crystal, symmetry, functional, result
SiSb4, "I41/a, No. 88", r²SCAN+rVV10, conventional cell volume (Z = 4) 599.0 Å³
AlAgF6, R-3, PET-OMAD-S (machine-learned potential), "unit cell volume (hexagonal axes, Z = 3) 291.6 Å³"
Mg4CdZnS6, "P2/m, No. 10", optB88-vdW, volume of the unit cell 220.5 Å³; number of formula units Z 1
CdMnTe2, "I-42d, No. 122", SevenNet-0 (machine-learned potential), cell volume 546.3 Å³; number of atoms in the cell 16; volume per atom 34.14 Å³
NaKH2, R3m, MS2, unit cell volume (hexagonal axes) 215.0 Å³; number of formula units Z 3; volume per atom 17.91 Å³
SrBa3Au4, "P3m1, No. 156", PET-OMAD-S (machine-learned potential), conventional cell volume 301.4 Å³; number of atoms in the cell 8; volume per atom 37.68 Å³
HgHfCl6, "R-3, No. 148", r²SCAN, unit cell volume (hexagonal axes) 616.6 Å³; number of atoms in the cell 24
AuPd4In, "P3m1, No. 156", OFR2, cell volume (6 atoms) 96.47 Å³
RaPdCl6, "R-3m, No. 166", LAK, "unit cell volume (hexagonal axes, Z = 3) 642.3 Å³"
Ra4CuO5, "I4/m, No. 87", r²SCAN+rVV10, conventional cell volume (20 atoms) 394.0 Å³
Co2Si-type Ni2Ge, -, r²SCAN, volume of the unit cell 138.6 Å³; number of atoms in the cell 12
Y3As2Te, "P-3m1, No. 164", r²SCAN+rVV10, unit cell volume 155.5 Å³; number of formula units Z 1; volume per atom 25.91 Å³